Calculations on La_i in LaY3O6 (space group C2) with HSE yield a (2+/3+) level relative to the valence band maximum of 3.78 eV, a (2+/3+) level's depth below the conduction band minimum of 1.41 eV, a (+/2+) level relative to the valence band maximum of 4.32 eV, a (+/2+) level's depth below the conduction band minimum of 0.87 eV, a (0/+) level relative to the valence band maximum of 4.41 eV and a (0/+) level's depth below the conduction band minimum of 0.78 eV.